First-principles data

Compound & Space group & Method & Remark & Total spin moment [μB per formula unit] \\
\hline
tetragonal Al$_5$Ti$_3$Ge$_2$ & I4/mmm, tetragonal & r²SCAN & - & 0.00 \\
hexagonal Mn$_3$V$_2$As$_3$ & P6$_3$/mcm, hexagonal & r2SCAN+rVV10 & - & 9.15 \\
tetragonal Ba$_4$As$_2$Te & I$\bar{4}$2d, tetragonal & r2SCAN+rVV10 & - & 0.00 \\
AgZn18W17N36 & P-6m2 & r²SCAN & the magnetic order is undecided & 0.96 \\